| crystal | symmetry | system | functional | remark | result | experiment |
|---|---|---|---|---|---|---|
| (101)-oriented LaNi2Sn2 surface | I4/mmm, no. 139 | La-terminated, with Ni beneath | DFT (r2SCAN) | - | E_vac − E_F 2.38 eV | - |
| Ti2Si2O7 | C2/m, no. 12 | in the Sc2Si2O7 lattice | DFT-PBEsol | - | net magnetic moment μ 0.18 Bohr magnetons per atom | - |
| YAgTeSe | P2_1, no. 4 | - | r2SCAN+rVV10 | - | elastic constant C44 40.1 GPa; elastic constant C55 28.5 GPa; elastic constant C66 28.9 GPa; elastic constant C15 -0.5 GPa; elastic constant C25 2.7 GPa; elastic constant C35 -3.5 GPa | - |
| ordered Zn0.2Hg0.8Se0.8Te0.2 | I-4m2, no. 119 | - | DFT (r2SCAN) | - | calculated band gap 0.00 eV | - |
| NaBa3IrO6 | R-3c, no. 167 | - | DFT (r2SCAN) | - | mean net atomic charge of Na from Bader analysis 0.86 e; mean net atomic charge of Ba from Bader analysis 1.55 e; mean net atomic charge of Ir from Bader analysis 1.92 e; mean net atomic charge of O from Bader analysis -1.24 e | - |
| Rb3Tl3HgCl8 | R-3m, no. 166 | - | r2SCAN+rVV10 shifted to the HSE06 gap | - | threshold energy for direct absorption of 1 per micrometer 4.05 eV; calculated excess of the optical onset over the energy gap 0.24 eV; threshold energy for direct absorption of 10 per micrometer 5.16 eV; 589 nm absorption coefficient due to k-conserving transitions 0.00 per μm; ideal PCE at 0.5 μm absorber thickness (direct transitions only) 0.0 % | - |
| Ni3Ge | P6_3/mmc, no. 194 | - | DFT (r2SCAN) | - | ΔH_f -0.22 eV/atom | Ni3Ge (Pm-3m): formation enthalpy -117 kJ/mol |
| VRuP | F-43m, no. 216 | - | WC | doubtful: the gap is so narrow that the bands may be crossed or inverted | calculated band gap 0.05 eV | - |